Formula & Symmetry & Functional & Volume of the conventional unit cell [Å³] & Number of atoms in the cell \\
\hline
La4Ti2N4Te3S & Amm2 & DFT (PBEsol) & 558.4 & 28 \\